When SrLaAu2 in P4/mmm is calculated with DFT (r2SCAN), the cell volume is 110.0 Å³, the number of formula units Z is 1 and the volume per atom is 27.51 Å³.

We ran r2SCAN+U on YCoMnO₅ in P4/mmm and found that its cell volume (Z = 2) is 208.2 Å³.

We ran DFT (r2SCAN) on Nb₆MoRh in Pmmm and found that its unit cell volume is 136.8 Å³ and its number of atoms in the cell is 8.

We ran DFT-PBE on Lu₆Ni₈Zn₁₅ in Fm-3m and found that its unit cell volume is 1847 Å³, its number of formula units Z is 4 and its volume per atom is 15.92 Å³.

When Y3Cu3As4 in R-3m is calculated with r2SCAN+rVV10, the conventional cell volume (hexagonal axes, Z = 3) is 579.9 Å³.

When Na2LiBi3S6 in C2/m is calculated with DFT-PBE, the unit cell volume is 566.7 Å³, the number of formula units Z is 2 and the volume per atom is 23.61 Å³.

We ran DFT (r2SCAN) on Ge2SiC3 in Cmc21 and found that its cell volume is 272.6 Å³ and its number of atoms in the cell is 24.

When Mg₃IrIn₃ in P6₃/mmc is calculated with DFT (r2SCAN), the conventional cell volume is 289.8 Å³ and the number of formula units Z is 2.

When In4AlP5 in I-4m2 is calculated with hybrid DFT (HSE06), the unit cell volume is 490.2 Å³, the number of formula units Z is 2 and the volume per atom is 24.51 Å³.

We ran DFT-PBE on AuCrS₂ in R-3m and found that its cell volume (hexagonal axes) is 233.3 Å³, its number of atoms in the cell is 12 and its volume per atom is 19.44 Å³.

When SnHfSiGeO₇ in P1 is calculated with rev-vdW-DF2, the unit-cell volume (Z = 1) is 146.9 Å³.

We ran vdW-DF-C09 on InOF in Fddd and found that its volume of the unit cell (48 atoms) is 622.7 Å³ and its volume per atom is 12.97 Å³.

We ran DFT-PBEsol on TiCu₅Au₄ in C2/m and found that its unit cell volume is 281.2 Å³ and its number of atoms in the cell is 20.

We ran SevenNet-0 (machine-learned potential) on TbPtC₂ in Amm2 and found that its unit cell volume (Z = 2) is 111.5 Å³.

When Ag2NiSn in Pmn21 is calculated with PET-OMat-S (machine-learned potential), the cell volume is 136.0 Å³, the number of atoms in the cell is 8 and the volume per atom is 17.00 Å³.

When CsSrI3 in Cmcm is calculated with SCAN, the cell volume V (Z = 4) is 951.8 Å³ and the volume per atom is 47.59 Å³.

We ran DFT (r2SCAN) on CaMg₄Ag₂ in I4/mmm and found that its unit cell volume is 303.7 Å³ and its number of atoms in the cell is 14.

We ran DFT (r2SCAN) on Ti₂Pt₂SnSi in P-4m2 and found that its unit cell volume is 109.8 Å³ and its number of formula units Z is 1.

When Co₄FePt₃ in I4/mmm is calculated with DFT-PBEsol, the cell volume V (Z = 2) is 199.4 Å³.

When SnSiO4 in Cmmm is calculated with MACE-MPA-0 (machine-learned potential), the cell volume V is 122.6 Å³ and the number of atoms in the cell is 12.

When RbLiSe in P4/nmm is calculated with mBEEF, the volume of the conventional unit cell (6 atoms) is 159.5 Å³ and the volume per atom is 26.58 Å³.

We ran r2SCANh on Sc₁₅Hf₆Hg₄Cd₂B₃₆ in C2/m and found that its unit cell volume (126 atoms) is 1467 Å³.

We ran rSCAN on KNa₂Sb in Fm-3m and found that its volume of the unit cell (16 atoms) is 460.2 Å³ and its volume per atom is 28.76 Å³.

We ran PET-MAD-S 1.6 (machine-learned potential) on Hf₂PdCu in P4/mmm and found that its unit cell volume is 69.51 Å³, its number of atoms in the cell is 4 and its volume per atom is 17.38 Å³.